First-principles data

LiNdGeO4 in Pbcn, orthorhombic, temp. 600 K by r²SCAN → lattice thermal conductivity 2.5 W/(m K), isotopically pure lattice thermal conductivity 2.5 W/(m K), lattice thermal conductivity in 100 nm grains 2.1 W/(m K), lattice thermal diffusivity 0.77 mm²/s, isochoric heat capacity 3.24 MJ/(m³ K), heat capacity weighted anharmonic linewidth percent of frequency 4.8
RhSbS3 in Pnma, orthorhombic, temp. 600 K by r²SCAN → lattice thermal conductivity 2.5 W/(m K), isotopically pure lattice thermal conductivity 2.5 W/(m K), lattice thermal conductivity in 100 nm grains 2.0 W/(m K), lattice thermal diffusivity 1.2 mm²/s, isochoric heat capacity 2.01 MJ/(m³ K), heat capacity weighted anharmonic linewidth percent of frequency 2.7
FeAlTiO5 in Cmc21, at 600 K by r2SCAN+U → lattice thermal conductivity 5.3 W/(m K), isotopically pure lattice thermal conductivity 5.3 W/(m K), lattice thermal conductivity in 100 nm grains 3.8 W/(m K), lattice thermal diffusivity 1.5 mm²/s, isochoric heat capacity 3.48 MJ/(m³ K), heat capacity weighted anharmonic linewidth percent of frequency 6.0
Ca2Mg2As2O in I4/mmm, tetragonal, temp. 300 K by r²SCAN → lattice thermal conductivity 7.7 W/(m K), isotopically pure lattice thermal conductivity 7.8 W/(m K), lattice thermal conductivity in 100 nm grains 5.7 W/(m K), lattice thermal diffusivity 3.9 mm²/s, isochoric heat capacity 1.97 MJ/(m³ K), heat capacity weighted anharmonic linewidth percent of frequency 1.4
Hf3Ge in P4_2/n, tetragonal, temp. 600 K by r²SCAN (remark: metallic, and in good metals electrons carry most of the heat; the lattice part leaves out scattering by electrons, so may be too high) → lattice thermal conductivity 1.3 W/(m K), isotopically pure lattice thermal conductivity 1.3 W/(m K), lattice thermal conductivity in 100 nm grains 1.0 W/(m K), lattice thermal diffusivity 0.62 mm²/s, isochoric heat capacity 2.03 MJ/(m³ K), heat capacity weighted anharmonic linewidth percent of frequency 2.1
MgMnSc4S8 in R3m, rhombohedral, temp. 300 K by r²SCAN → lattice thermal conductivity (a) 4.8 W/(m K), lattice thermal conductivity (b) 4.8 W/(m K), lattice thermal conductivity (c) 4.1 W/(m K)
La2O2(SO4) in C2/c, at 300 K by r²SCAN → lattice thermal conductivity 3.4 W/(m K), isotopically pure lattice thermal conductivity 3.4 W/(m K), lattice thermal conductivity in 100 nm grains 2.7 W/(m K), lattice thermal diffusivity 1.6 mm²/s, isochoric heat capacity 2.18 MJ/(m³ K), heat capacity weighted anharmonic linewidth percent of frequency 2.2
Lu2TiO5 in Pnma, orthorhombic, temp. 600 K by r²SCAN → lattice thermal conductivity (a) 2.9 W/(m K), lattice thermal conductivity (b) 4.8 W/(m K), lattice thermal conductivity (c) 3.4 W/(m K)
SnRuSbO6 in P4_2nm, tetragonal, temp. 600 K by r²SCAN → lattice thermal conductivity 14 W/(m K), isotopically pure lattice thermal conductivity 14 W/(m K), lattice thermal conductivity in 100 nm grains 9.4 W/(m K), lattice thermal diffusivity 4.3 mm²/s, isochoric heat capacity 3.28 MJ/(m³ K), heat capacity weighted anharmonic linewidth percent of frequency 1.7
YMoN3 in Pmc2_1, orthorhombic, temp. 600 K by r²SCAN → lattice thermal conductivity 3.4 W/(m K), isotopically pure lattice thermal conductivity 3.4 W/(m K), lattice thermal conductivity in 100 nm grains 2.8 W/(m K), lattice thermal diffusivity 1.2 mm²/s, isochoric heat capacity 2.90 MJ/(m³ K), heat capacity weighted anharmonic linewidth percent of frequency 4.3
alpha-MgCl2 in R-3m, rhombohedral, temp. 600 K by r2SCAN+rVV10 → lattice thermal conductivity (a) 4.8 W/(m K), lattice thermal conductivity (b) 4.8 W/(m K), lattice thermal conductivity (c) 0.70 W/(m K)
CoMn2O6 in C2/m, monoclinic, temp. 600 K by r2SCAN+U+rVV10 → lattice thermal conductivity 46 W/(m K), isotopically pure lattice thermal conductivity 46 W/(m K), lattice thermal conductivity in 100 nm grains 31 W/(m K), lattice thermal diffusivity 13 mm²/s, isochoric heat capacity 3.62 MJ/(m³ K), heat capacity weighted anharmonic linewidth percent of frequency 0.80
LaAu2O4 in C2/c, monoclinic, temp. 600 K by r²SCAN → lattice thermal conductivity 3.8 W/(m K), isotopically pure lattice thermal conductivity 3.8 W/(m K), lattice thermal conductivity in 100 nm grains 3.0 W/(m K), lattice thermal diffusivity 1.4 mm²/s, isochoric heat capacity 2.80 MJ/(m³ K), heat capacity weighted anharmonic linewidth percent of frequency 4.5
Ba2ZnAs2 in Ibam, at 300 K by r2SCAN+rVV10 → lattice thermal conductivity (a) 1.6 W/(m K), lattice thermal conductivity (b) 1.3 W/(m K), lattice thermal conductivity (c) 2.0 W/(m K)
SrCa4S5 in C2/m, monoclinic, temp. 600 K by r²SCAN → lattice thermal conductivity (a) 4.0 W/(m K), lattice thermal conductivity (b) 5.3 W/(m K), lattice thermal conductivity (c) 3.9 W/(m K)
TaPt2 in Cmcm, orthorhombic, temp. 600 K by r²SCAN (remark: metallic, and in good metals electrons carry most of the heat; by r2SCAN, their part is 32 W/(m K) at 300 K; the lattice part leaves out scattering by electrons, so may be too high) → lattice thermal conductivity 1.4 W/(m K), isotopically pure lattice thermal conductivity 1.4 W/(m K), lattice thermal conductivity in 100 nm grains 1.2 W/(m K), lattice thermal diffusivity 0.54 mm²/s, isochoric heat capacity 2.55 MJ/(m³ K), heat capacity weighted anharmonic linewidth percent of frequency 5.9
Na3AgS2 in Ibam, orthorhombic, temp. 300 K by r²SCAN → lattice thermal conductivity (a) 1.9 W/(m K), lattice thermal conductivity (b) 1.8 W/(m K), lattice thermal conductivity (c) 1.8 W/(m K)
GdBiO4 in C2/c, monoclinic, temp. 300 K by r²SCAN → lattice thermal conductivity (a) 5.6 W/(m K), lattice thermal conductivity (b) 3.6 W/(m K), lattice thermal conductivity (c) 5.0 W/(m K)
MgMnCr4Se8 in F-43m, cubic, temp. 600 K by r²SCAN → lattice thermal conductivity 5.3 W/(m K), isotopically pure lattice thermal conductivity 5.4 W/(m K), lattice thermal conductivity in 100 nm grains 3.2 W/(m K), lattice thermal diffusivity 2.9 mm²/s, isochoric heat capacity 1.87 MJ/(m³ K), heat capacity weighted anharmonic linewidth percent of frequency 2.0
Ba2MnScTe5 in Cmc2_1, orthorhombic, temp. 300 K by r2SCAN+rVV10 (remark: metallic, and in good metals electrons carry most of the heat; the lattice part leaves out scattering by electrons, so may be too high) → lattice thermal conductivity 0.93 W/(m K), isotopically pure lattice thermal conductivity 0.94 W/(m K), lattice thermal conductivity in 100 nm grains 0.76 W/(m K), lattice thermal diffusivity 0.78 mm²/s, isochoric heat capacity 1.19 MJ/(m³ K), heat capacity weighted anharmonic linewidth percent of frequency 2.3
Na5OsO6 in C2/m, monoclinic, temp. 300 K by r²SCAN → lattice thermal conductivity 2.6 W/(m K), isotopically pure lattice thermal conductivity 2.7 W/(m K), lattice thermal conductivity in 100 nm grains 2.2 W/(m K), lattice thermal diffusivity 0.93 mm²/s, isochoric heat capacity 2.84 MJ/(m³ K), heat capacity weighted anharmonic linewidth percent of frequency 4.0
BaCuInF7 in C2/c, at 300 K by r²SCAN → lattice thermal conductivity 1.6 W/(m K), isotopically pure lattice thermal conductivity 1.6 W/(m K), lattice thermal conductivity in 100 nm grains 1.4 W/(m K), lattice thermal diffusivity 0.64 mm²/s, isochoric heat capacity 2.53 MJ/(m³ K), heat capacity weighted anharmonic linewidth percent of frequency 4.3
Nd2SiO4Se in Pbcm, orthorhombic, temp. 600 K by r²SCAN → lattice thermal conductivity 1.5 W/(m K), isotopically pure lattice thermal conductivity 1.5 W/(m K), lattice thermal conductivity in 100 nm grains 1.3 W/(m K), lattice thermal diffusivity 0.59 mm²/s, isochoric heat capacity 2.46 MJ/(m³ K), heat capacity weighted anharmonic linewidth percent of frequency 3.4
AgSb5O13 in Cmcm, orthorhombic, temp. 300 K by r²SCAN → lattice thermal conductivity (a) 4.1 W/(m K), lattice thermal conductivity (b) 3.0 W/(m K), lattice thermal conductivity (c) 2.2 W/(m K)
RbLaF4 in Pnma, orthorhombic, temp. 300 K by r²SCAN → lattice thermal conductivity (a) 2.0 W/(m K), lattice thermal conductivity (b) 2.8 W/(m K), lattice thermal conductivity (c) 1.4 W/(m K)
M'-fergusonite EuTaO4, temp. 600 K by r²SCAN → lattice thermal conductivity 3.8 W/(m K), isotopically pure lattice thermal conductivity 3.8 W/(m K), lattice thermal conductivity in 100 nm grains 3.0 W/(m K), lattice thermal diffusivity 1.3 mm²/s, isochoric heat capacity 3.03 MJ/(m³ K), heat capacity weighted anharmonic linewidth percent of frequency 3.9
Cu4TiTe4 in I-42m, at 600 K by r²SCAN → lattice thermal conductivity (a) 1.9 W/(m K), lattice thermal conductivity (b) 1.9 W/(m K), lattice thermal conductivity (c) 1.6 W/(m K)
KMgSb in P4/nmm, tetragonal, temp. 300 K by r2SCAN+rVV10 → lattice thermal conductivity 4.2 W/(m K), isotopically pure lattice thermal conductivity 4.3 W/(m K), lattice thermal conductivity in 100 nm grains 2.9 W/(m K), lattice thermal diffusivity 3.3 mm²/s, isochoric heat capacity 1.26 MJ/(m³ K), heat capacity weighted anharmonic linewidth percent of frequency 1.3
Fe-langasite Ba3Fe3TaSi2O14, temp. 300 K by r2SCAN+U → lattice thermal conductivity 2.0 W/(m K), isotopically pure lattice thermal conductivity 2.0 W/(m K), lattice thermal conductivity in 100 nm grains 1.6 W/(m K), lattice thermal diffusivity 0.94 mm²/s, isochoric heat capacity 2.13 MJ/(m³ K), heat capacity weighted anharmonic linewidth percent of frequency 3.0
La2Ni2O5 in P42/m, at 600 K by r2SCAN+U → lattice thermal conductivity (a) 4.1 W/(m K), lattice thermal conductivity (b) 4.1 W/(m K), lattice thermal conductivity (c) 6.6 W/(m K)
Cu3TaTeSe3 in R3m, at 600 K by r²SCAN → lattice thermal conductivity (a) 2.0 W/(m K), lattice thermal conductivity (b) 2.0 W/(m K), lattice thermal conductivity (c) 2.2 W/(m K)
FeAlO3 in Pna21, at 600 K by r2SCAN+U → lattice thermal conductivity (a) 4.2 W/(m K), lattice thermal conductivity (b) 3.5 W/(m K), lattice thermal conductivity (c) 3.5 W/(m K)